Calculated properties

When β-brass (ZnCu) is calculated with PET-OMAD-S (machine-learned potential), the volume of the conventional unit cell is 24.62 Å³, the number of atoms in the cell is 2 and the volume per atom is 12.31 Å³.
When Mn$_4$P$_2$Se (Pmmn) is calculated with r²SCAN, the unit cell volume (Z = 2) is 282.1 Å³ and the volume per atom is 20.15 Å³.
We ran r²SCAN on Re4Os5Pd (Amm2) and found that its unit-cell volume (20 atoms) is 285.2 Å³.
When Be$_2$TeS (P$\bar{4}$m2) is calculated with DFT-LDA, the unit-cell volume is 69.63 Å³ and the number of formula units Z is 1.
When CaTiSeO6 (P312) is calculated with SevenNet-0 (machine-learned potential), the volume of the unit cell is 111.6 Å³ and the number of formula units Z is 1.
When antifluorite rubidium oxide is calculated with r2SCAN0, the cell volume (12 atoms) is 300.4 Å³.
When Rh3Ni3Ru2Al8 (P4/mmm) is calculated with HSEsol, the cell volume is 198.1 Å³, the number of atoms in the cell is 16 and the volume per atom is 12.38 Å³.
When Ca2NiSi (R3m) is calculated with r²SCAN, the unit cell volume (hexagonal axes, 12 atoms) is 316.7 Å³.
When Sn$_3$Si$_4$C$_3$ (Cm) is calculated with r²SCAN, the unit cell volume is 328.9 Å³ and the number of atoms in the cell is 20.
We ran GGA-PBEsol on MnP-type palladium monosilicide (Pnma) and found that its unit-cell volume (8 atoms) is 116.5 Å³ and its volume per atom is 14.56 Å³.
When TaSbO$_5$ (Cmcm) is calculated with GGA-PBE, the unit cell volume (Z = 4) is 526.6 Å³ and the volume per atom is 18.81 Å³.
We ran r²SCAN on BiGaO$_4$ (Cmmm) and found that its unit cell volume is 141.0 Å³ and its number of atoms in the cell is 12.